Within r²SCAN, Ra2PbO4 in Pbam is found to have a unit-cell volume (Z = 2) of 266.8 Å³.

Within r²SCAN, NbV2C2Se2 in P-3m1 is found to have a unit cell volume of 99.68 Å³, a number of formula units Z of 1 and a volume per atom of 14.24 Å³.